At the derived from diffusion Monte Carlo on cohesion (with LDA's fixed nodes) and from the RPA on formation and cohesion (on r2SCAN's orbitals) level, PH4Br (space group P4/nmm, no. 129) shows a RPA underestimation of the cohesive energy of 0.09 eV atom⁻¹.